Calculated properties

With r2SCAN+rVV10, we obtain for glassy TiO2-Al2O3-ZrO2-SiO2 (19.8 mol% ZrO2, 9.9 mol% Al2O3 and 5.5 mol% SiO2, balance TiO2) (remark: a learned potential made the glass) a vibrational entropy at 300 K of 1.98 k_B per atom and a zero-point energy of 78.0 meV/atom.
Calculations on melt-quenched amorphous Co75Ga12Zr7B6 with r2SCAN meta-GGA (remark: a learned potential made the glass) yield a vibrational entropy at 300 K of 3.62 k_B per atom and a zero-point energy of 37.9 meV/atom.